First-principles data

With r2SCAN+U, we obtain for trigonal Br6 Ca1 Ce1 Tl1 (P-31c, trigonal) a hull distance of 25 meV atom⁻¹ and a ρ_calc of 4.13 g/cm^3. Calculations on SrAg3O4 (Pm-3n) with r²SCAN yield a CIELAB lightness L* of 54, a redness (a*) of 3, a CIELAB b* of -7 and a chroma C* of 8. Calculations on cubic Au4 Ba3 Mg4 (I-43m, cubic) with r²SCAN yield a Fermi-level density of states of 0.63 per eV per atom. Calculations on PrPd2As2 (I4/mmm) with r²SCAN yield a 450 nm reflectance of 44 %, a 550 nm reflectance of 47 %, a 633 nm reflectance of 52 % and a 650 nm reflectance of 52 %. With r2SCAN+U, we obtain for trigonal Bi1 Fe1 O6 Sb1 (P-3, trigonal) a mean local plus induced spin moment per Fe atom of 5 μ_B. Calculations on a neutral vacant Ru site (Va_Ru) (11-fold site) in hexagonal As4 Mg1 Ru6 (P-6m2, hexagonal) (pure-element reservoirs, 33-atom supercell) with GGA-PBEsol yield an energy of formation of 0.9 eV. With r2SCAN with HSE06 band edges, we obtain for GaAs(110) contacted by MoNi3 (remark: this method failed its lab check) a Schottky barrier Φn of 0.52 eV and a Schottky barrier Φp of 0.71 eV. Calculations on Rh vacancy in Hf2RhIrAs2 (Pm) (site 1a at 0.19 0 0.56, in the growth that favours it most) with r2SCAN with HSE06 band edges yield a defect formation energy E^f for a mid-gap Fermi level of 0.90 eV. With r2SCAN and HSE06, we obtain for MgGeIrO6 (P-31c) a highest polar longitudinal optical phonon frequency of 720 cm-1. With r²SCAN, we obtain for the (131) orthorhombic Ir1 Mn5 surface (Cmmm, orthorhombic) (Ir1 Mn5-terminated, with Ir1 Mn5 beneath) an average surface stress (fxx + fyy)/2 (positive in tension) of 0.7 N/m. With r2SCAN+rVV10, we obtain for cubic Ag1 Cl6 Fr2 Gd1 (Fm-3m, cubic) a mean local plus induced spin moment per Gd atom of 7 μ_B. With r2SCAN with spin–orbit coupling, we obtain for holes in LaPdSbO6 (P-31c) (remark: The holes are so heavy that they may hop rather than move in bands, which the calculation assumes) a Seebeck coefficient at 600 K and a carrier concentration of 1e+18 cm⁻³ of 837 μV/K, a Seebeck coefficient at 600 K and a carrier concentration of 1e+19 cm⁻³ of 639 μV/K, a Seebeck coefficient at 600 K and a carrier concentration of 1e+20 cm⁻³ of 440 μV/K and a Seebeck coefficient at 600 K and a carrier concentration of 1e+21 cm⁻³ of 242 μV/K. Calculations on filled skutterudite CeRu4As12 with r²SCAN yield a largest sphere-integrated spin magnetic moment of 0.82 μ_B. With r²SCAN, we obtain for tetragonal Ba1 In1 Pt2 Zn1 (I-4m2, tetragonal) a bandwidth of hyperbolic dispersion of 0.00 eV and a ⟨ε2^inter⟩ (800–2500 nm) of 26. Calculations on tetragonal Fe6 Ga1 Ge1 (P4/mmm, tetragonal) with r²SCAN yield an atomic volume of 12 A^3/atom. Calculations on Ca2LaNbO6 (R-3) with r²SCAN yield a lowest zone-center optical phonon frequency (negative if imaginary) of 109.4 cm-1, an average high-frequency dielectric constant of 4.264, a mean long-wavelength refractive index of 2.065 and a birefringence n∥ − n⊥ relative to the optic axis of 0.009. Calculations on MgZnZrO4 (Imma) with r2SCAN shifted to the HSE06 gap yield a lowest photon energy with direct absorption coefficient α_dir ≥ 1 μm⁻¹ of 4.95 eV, a computed offset of the absorption onset above the band gap of 0.04 eV, a lowest photon energy with direct absorption coefficient α_dir ≥ 10 μm⁻¹ of 6.18 eV, an absorption coefficient at 589 nm from direct transitions of 0.00 per μm and a theoretical maximum power conversion efficiency of a 0.5 μm thick solar cell from direct absorption of 0.0 %. With r²SCAN, we obtain for tetragonal In1 Mg1 Sr1 Y1 (P4mm, tetragonal) a Re εr at 633 nm wavelength of -5.5 and an ε2 at 633 nm of 16. With r²SCAN, we obtain for tetragonal Al1 Mg2 Na1 Te4 (I-42m, tetragonal) an atomic volume of 34 A^3/atom. With r²SCAN, we obtain for orthorhombic Rh3 V13 (Amm2, orthorhombic) a (ρλ)_max (worst transport axis) of 11.9 ×10⁻¹⁶ Ω m². Calculations on orthorhombic Cu7 Ni5 (Cmmm, orthorhombic) with r²SCAN yield an average Bader charge of Ni of -0.03 e and an average Bader charge of Cu of 0.02 e. Calculations on orthorhombic As1 Ge1 Se1 (Pnna, orthorhombic) (temp. 600 K) with r2SCAN+rVV10 yield a median heat-carrier speed in the most thermally conductive direction of 1.6 km s⁻¹ and a median phonon scattering time for heat-carrying modes in the direction of best heat conduction of 11 ps. Calculations on tetragonal Ba1 F2 Se1 Sr1 (P4mm, tetragonal) with r2SCAN+rVV10 yield a number of 5p electrons per barium atom in filled states of 6.0, an occupied Ba 5p band center relative to the valence band maximum of -12.16 eV, a number of 4p electrons per selenium atom in filled states of 5.4, an occupied Se 4p band center relative to the valence band maximum of -0.73 eV, a number of 2p electrons per fluorine atom in filled states of 5.8 and an occupied F 2p band center relative to the valence band maximum of -4.90 eV. With r²SCAN, we obtain for MnIrO4 (Cmmm) a shear modulus of 79 GPa and a Young's modulus (Y) of 213 GPa. With PET-OMAD-S (machine-learned potential), we obtain for rhombohedral Au2 Ga1 Sr1 (R-3m, rhombohedral) a heat of formation of -0.6 eV/atom. With HSE, we obtain for triclinic C18H14O2S2 (P-1, triclinic) a computed bandgap energy of 1.3 eV. Calculations on C15 HfCo2 with r²SCAN yield an imaginary part of the interband dielectric function at 0.5 eV of 50, an imaginary part of the interband dielectric function at 0.75 eV of 50, an imaginary part of the interband dielectric function at 1 eV of 49, an imaginary part of the interband dielectric function at 1.25 eV of 42, an imaginary part of the interband dielectric function at 1.5 eV of 37 and an imaginary part of the interband dielectric function at 2 eV of 35. Calculations on positive charge carriers (holes) in trigonal Bi2 Ge2 Se5 (P-3m1, trigonal) with r2SCAN with spin–orbit coupling (remark: The undoped crystal's own electrons and holes change the coefficient by 10 μV/K or more up to 10¹⁹ per cm³ at 600 K and up to 10²⁰ at 900 K, and the second set's often at heavier doping and lower temperature too. Those values hang on the gap, and on giving electrons and holes the same relaxation time. r2SCAN usually makes a gap too narrow. HSE06 gives these bands a gap of 0.39 eV) yield a Seebeck coefficient at 300 K and a carrier concentration of 1e+18 cm⁻³ of 497 μV/K, a Seebeck coefficient at 300 K and a carrier concentration of 1e+19 cm⁻³ of 309 μV/K, a Seebeck coefficient at 300 K and a carrier concentration of 1e+20 cm⁻³ of 149 μV/K and a Seebeck coefficient at 300 K and a carrier concentration of 1e+21 cm⁻³ of 69 μV/K. Calculations on tetragonal Au1 C1 Ta1 Ti2 (P4/mmm, tetragonal) with r²SCAN yield an imaginary part of the interband dielectric function at 3 eV of 11 and an imaginary part of the interband dielectric function at 5 eV of 10. With GGA-PBEsol, we obtain for hexagonal Ag1 Sn1 Sr1 (P63/mmc, hexagonal) a lowest zone-center optical phonon frequency (negative if imaginary) of 12.51 cm-1. Calculations on NiMn2(PO4)3 (C2) with r2SCAN+U (remark: elastically unstable) yield a C44 of 33.2 GPa, a C55 of 67.6 GPa, a C66 of 15.6 GPa, a C15 of 9.7 GPa, a C25 of 5.0 GPa and a C35 of 22.5 GPa. With r2SCAN+rVV10+SOC, we obtain for tetragonal Co1 Ga5 U1 (P4/mmm, tetragonal) (+0.5% biaxial strain parallel to (001)) a density of states N(E) averaged over approximately EF ± 0.2 eV of 0.639 states/eV per atom, an E_strain of 0.603 meV atom⁻¹ and a mean biaxial stress (tension positive) of 1.132 GPa.